{"compound": "MnRhIr2", "space_group": "I4/mmm", "method": "DFT (r2SCAN)", "Ir–Ir nearest-neighbor distance [Å]": 2.69, "Mn–Rh nearest-neighbor distance [Å]": 2.69}
{"compound": "Rh4GaAl3", "space_group": "P4/mmm", "system": "Au substitutional on Rh (Au_Rh), 1 in every 16 substituted", "method": "hybrid DFT (HSE06)", "substitution energy [eV]": 3.01}